DFT results

We ran LAK on Na2SO3 in P-3 and found that its volume of the unit cell (Z = 2) is 152.5 Å³.
When SrAl2S4 in I422 is calculated with DFT-HSE06, the volume of the unit cell (Z = 2) is 331.4 Å³.
When cobalt platinum nickel silicide (CoPt2Ni3Si6) in P4mm, tetragonal is calculated with MACE-MPA-0 (machine-learned potential), the volume of the unit cell is 152.1 Å³, the number of atoms in the cell is 12 and the volume per atom is 12.68 Å³.
We ran r2SCAN+rVV10 on sodium scandium chromium telluride (Na3ScCr2Te6) in C2/m, monoclinic and found that its volume of the unit cell is 642.2 Å³ and its number of atoms in the cell is 24.
We ran DFT (LDA) on scotlandite (PbSO3) and found that its volume of the unit cell (10 atoms) is 137.2 Å³.
We ran r2SCANh on bismuth tantalum oxide (BiTa3O10) in Pmm2, orthorhombic and found that its volume of the unit cell is 198.4 Å³ and its number of formula units Z is 1.
When zinc indium aluminum oxide (Zn3InAlO6) in R3m, rhombohedral is calculated with MACE-MPA-0 (machine-learned potential), the volume of the unit cell (hexagonal axes) is 394.4 Å³ and the number of atoms in the cell is 33.
When Li4CaMg2Ge2N6 in P-1, triclinic is calculated with DFT-r2SCAN, the volume of the unit cell (15 atoms) is 167.6 Å³ and the volume per atom is 11.17 Å³.
When lead magnesium oxide (PbMg2O4) in Pmma, orthorhombic is calculated with DFT-r2SCAN, the volume of the unit cell (42 atoms) is 503.6 Å³.
We ran DFT-PBEsol on Ga2AlBAs4 in P3m1, trigonal and found that its volume of the unit cell is 163.1 Å³ and its number of formula units Z is 1.
We ran PET-OMAD-S (machine-learned potential) on tantalum niobium nitride (TaNbN) in P3m1, trigonal and found that its volume of the unit cell is 39.70 Å³, its number of formula units Z is 1 and its volume per atom is 13.23 Å³.
When manganese copper zinc phosphide (MnCuZnP2) in Cm, monoclinic is calculated with r2SCAN+rVV10, the volume of the unit cell (20 atoms) is 310.0 Å³ and the volume per atom is 15.50 Å³.
We ran PET-MAD-S 1.6 (machine-learned potential) on CdZnSSe in Pmm2, orthorhombic and found that its volume of the unit cell (4 atoms) is 95.67 Å³.
We ran DFT-PBEsol on Ag3C3N3Te2S in Cm (remark: doubtful: it relaxed to a cell whose proportions differ from the given one's by over 8%) and found that its volume of the unit cell is 619.7 Å³ and its number of atoms in the cell is 24.
When SbO(PO4) in Fddd, orthorhombic is calculated with DFT-r2SCAN, the volume of the unit cell (112 atoms) is 1378 Å³.
We ran DFT-PBE on ordered CuS0.5Se0.5 in P3m1, trigonal and found that its volume of the unit cell is 224.2 Å³ and its number of atoms in the cell is 12.